formula, symmetry, functional, formation energy per atom [eV/atom]
BNbO4, I4_1/amd, GGA-PBEsol, -2.7
Sc3RuC4, Immm, LDA, -0.6
NpSiTe, P2_1/m, r²SCAN, -0.8
Zr-Mn-Sn compound Zr3Mn3Sn2, P-6m2, MACE-MPA-0 (machine-learned potential), 0.0
AlBNP, R3m, LDA, -0.9
Na2PbTeO6, R-3, HSE, -1.2
Mg-Rh-Pt-Al compound Mg6Rh4Pt2Al, I4/mmm, r²SCAN, -0.7
Hf-Co-Zn compound Hf4CoZn3, Im-3m, r²SCAN, -0.2